## BAs(111)A/BeS(111)B heterostructure, fit 2
r²SCAN+rVV10 results
remark: not checked against measurements
valence band offset E_v(BAs) − E_v(BeS): 2.80 eV
conduction band offset E_c(BAs) − E_c(BeS): 0.54 eV

## BaSb₂O₆(101̄2)/CaSb₂O₆(101̄2) heterostructure
r²SCAN+rVV10 with HSE06 band edges results
valence band offset E_v(BaSb₂O₆) − E_v(CaSb₂O₆): -0.168 eV
conduction band offset E_c(BaSb₂O₆) − E_c(CaSb₂O₆): -0.107 eV

## SrSiO₃(101̄)/hexagonal CdS(112̄0) heterostructure
r²SCAN+rVV10 with HSE06 band edges results
valence band offset E_v(SrSiO₃) − E_v(CdS): -2.12 eV
conduction band offset E_c(SrSiO₃) − E_c(CdS): 2.15 eV

## Ta₃N₅(001)/trigonal Pr₂O₃(0001) heterostructure
r²SCAN+rVV10 with HSE06 band edges results
remark: 4f levels left out
valence band offset E_v(Ta₃N₅) − E_v(Pr₂O₃): 1.19 eV
conduction band offset E_c(Ta₃N₅) − E_c(Pr₂O₃): -1.77 eV

## RbNdSe₂(0001)/Bi₂O₂Se(103) heterostructure
r²SCAN+rVV10 with HSE06 band edges results
remark: 4f levels left out
valence band offset E_v(RbNdSe₂) − E_v(Bi₂O₂Se): 1.64 eV
conduction band offset E_c(RbNdSe₂) − E_c(Bi₂O₂Se): 3.20 eV

## P-4m2 InGaAs2(100) [zincblende (110)] on I-42d ZnSnP2(110)
r²SCAN+rVV10 results
remark: not checked against measurements
valence band offset E_v(InGaAs₂) − E_v(ZnSnP₂): 0.36 eV
conduction band offset E_c(InGaAs₂) − E_c(ZnSnP₂): -0.69 eV

## KCl(100)/CaCd₂As₂(0001) heterostructure
r²SCAN+rVV10 with HSE06 band edges results
valence band offset E_v(KCl) − E_v(CaCd₂As₂): -3.87 eV
conduction band offset E_c(KCl) − E_c(CaCd₂As₂): 1.82 eV

## F-43m InSb(110) on Pm-3m TlBr(110)
r²SCAN+rVV10 with HSE06 band edges results
valence band offset E_v(InSb) − E_v(TlBr): 1.71 eV

## GaP(110)/SrTiN₂(001) heterostructure, fit 2
r²SCAN+rVV10 with HSE06 band edges results
valence band offset E_v(GaP) − E_v(SrTiN₂): -1.26 eV
conduction band offset E_c(GaP) − E_c(SrTiN₂): -0.964 eV

## SnF₄(001)/SrF₂(111) heterostructure
r²SCAN+rVV10 with HSE06 band edges results
valence band offset E_v(SnF₄) − E_v(SrF₂): -2.91 eV
conduction band offset E_c(SnF₄) − E_c(SrF₂): -6.43 eV

## F-43m AlP(100) on Cmc21 SrBi2Ta2O9(100)
r²SCAN+rVV10 with HSE06 band edges results
valence band offset E_v(AlP) − E_v(SrBi₂Ta₂O₉): 2.08 eV
conduction band offset E_c(AlP) − E_c(SrBi₂Ta₂O₉): 0.606 eV

## cubic HfO₂(110)/CdZnTe₂(112) [zincblende (110)] heterostructure
r²SCAN+rVV10 with HSE06 band edges results
valence band offset E_v(HfO₂) − E_v(CdZnTe₂): -3.03 eV
conduction band offset E_c(HfO₂) − E_c(CdZnTe₂): 0.874 eV

## Pnma NaMgF3(001) on P42/mnm MgF2(100)
r²SCAN+rVV10 with HSE06 band edges results
valence band offset E_v(NaMgF₃) − E_v(MgF₂): -0.0811 eV
conduction band offset E_c(NaMgF₃) − E_c(MgF₂): -0.103 eV

## AlN(0001)A/cubic GaN(111)B heterostructure, fit 3
r²SCAN+rVV10 with HSE06 band edges results
valence band offset E_v(AlN) − E_v(GaN): -0.451 eV
conduction band offset E_c(AlN) − E_c(GaN): 2.19 eV
experiment: the interface of AlN with GaN (wurtzite): valence band offset = 0.6 eV (GaN's edge is the higher, nanostructure, nonpolar, nanorod heterostructure, photoelectron spectroscopy); the interface of GaN with AlN: conduction band offset = 2.05 eV (in size, along [0001])

## Li₂O(111)/ZrS₂(0001) heterostructure
r²SCAN+rVV10 with HSE06 band edges results
valence band offset E_v(Li₂O) − E_v(ZrS₂): 0.55 eV
conduction band offset E_c(Li₂O) − E_c(ZrS₂): 5.55 eV

## tetragonal HfO₂(101)/cubic ZrO₂(111) heterostructure
r²SCAN+rVV10 with HSE06 band edges results
valence band offset E_v(HfO₂) − E_v(ZrO₂): -0.32 eV
conduction band offset E_c(HfO₂) − E_c(ZrO₂): 0.99 eV

## MgO(100)/LuN(100) heterostructure
r²SCAN+rVV10 with HSE06 band edges results
valence band offset E_v(MgO) − E_v(LuN): -2.78 eV
conduction band offset E_c(MgO) − E_c(LuN): 2.85 eV

## Fd-3m C(110) on Pbcn Rh2S3(010)
r²SCAN+rVV10 with HSE06 band edges results
valence band offset E_v(C) − E_v(Rh₂S₃): -1.15 eV
conduction band offset E_c(C) − E_c(Rh₂S₃): 3.01 eV

## Ag₂ZnSnS₄(001)/tetragonal BaTiO₃(100) heterostructure
r²SCAN+rVV10 with HSE06 band edges results
valence band offset E_v(Ag₂ZnSnS₄) − E_v(BaTiO₃): 1.56 eV
conduction band offset E_c(Ag₂ZnSnS₄) − E_c(BaTiO₃): -0.40 eV

## F-43m ZnSe(100) on P4/nmm NdOBr(001)
r²SCAN+rVV10 with HSE06 band edges results
remark: 4f levels left out
valence band offset E_v(ZnSe) − E_v(NdOBr): 2.17 eV
conduction band offset E_c(ZnSe) − E_c(NdOBr): -0.979 eV

## P63/mmc CuScO2(11-20) on Fm-3m CaS(100)
r²SCAN+rVV10 with HSE06 band edges results
valence band offset E_v(CuScO₂) − E_v(CaS): -0.0561 eV
conduction band offset E_c(CuScO₂) − E_c(CaS): 0.201 eV

## cubic ZnS(110)/ZnAl₂Se₄(100) heterostructure
r²SCAN+rVV10 with HSE06 band edges results
valence band offset E_v(ZnS) − E_v(ZnAl₂Se₄): -0.108 eV
conduction band offset E_c(ZnS) − E_c(ZnAl₂Se₄): 0.0674 eV

## AlP(110)/CuGaS₂(110) heterostructure
r²SCAN+rVV10 with HSE06 band edges results
valence band offset E_v(AlP) − E_v(CuGaS₂): -0.112 eV
conduction band offset E_c(AlP) − E_c(CuGaS₂): -0.0306 eV

## Ba₂ZnN₂(110)/InP(110) heterostructure, fit 2
r²SCAN+rVV10 with HSE06 band edges results
valence band offset E_v(Ba₂ZnN₂) − E_v(InP): -0.268 eV
conduction band offset E_c(Ba₂ZnN₂) − E_c(InP): -0.466 eV

## P21/c NdS2(100) on Pnma CaZrO3(010)
r²SCAN+rVV10 with HSE06 band edges results
remark: 4f levels left out
valence band offset E_v(NdS₂) − E_v(CaZrO₃): 2.70 eV
conduction band offset E_c(NdS₂) − E_c(CaZrO₃): -1.92 eV

## Na₃Sb(101̄0)/YCrO₃(110) heterostructure
r²SCAN+rVV10 with HSE06 band edges results
valence band offset E_v(Na₃Sb) − E_v(YCrO₃): 2.05 eV
conduction band offset E_c(Na₃Sb) − E_c(YCrO₃): -1.49 eV

## R-3m NaHoS2(10-14) on Fd-3m Si(110), fit 3
r²SCAN+rVV10 with HSE06 band edges results
remark: 4f levels left out
valence band offset E_v(NaHoS₂) − E_v(Si): -2.15 eV
conduction band offset E_c(NaHoS₂) − E_c(Si): -0.156 eV

## CaP(101̄0)/LaNbO₄(010) heterostructure
r²SCAN+rVV10 with HSE06 band edges results
valence band offset E_v(CaP) − E_v(LaNbO₄): 4.13 eV
conduction band offset E_c(CaP) − E_c(LaNbO₄): -0.11 eV

## BiOF(001)/BAs(110) heterostructure
r²SCAN+rVV10 with HSE06 band edges results
valence band offset E_v(BiOF) − E_v(BAs): -3.52 eV
conduction band offset E_c(BiOF) − E_c(BAs): -1.07 eV

## HgCdTe₂(100) [zincblende (110)]/CdTe(110) heterostructure, fit 2
r²SCAN+rVV10 with HSE06 band edges results
valence band offset E_v(HgCdTe₂) − E_v(CdTe): 0.218 eV
conduction band offset E_c(HgCdTe₂) − E_c(CdTe): -0.641 eV

## GaF₃(101̄4)/LaSb₅O₁₂(101̄4) heterostructure
r²SCAN+rVV10 with HSE06 band edges results
valence band offset E_v(GaF₃) − E_v(LaSb₅O₁₂): -3.16 eV
conduction band offset E_c(GaF₃) − E_c(LaSb₅O₁₂): -0.107 eV

## Ba₂TiO₄(001)/PtS(110) heterostructure
r²SCAN+rVV10 with HSE06 band edges results
valence band offset E_v(Ba₂TiO₄) − E_v(PtS): -1.84 eV
conduction band offset E_c(Ba₂TiO₄) − E_c(PtS): 2.35 eV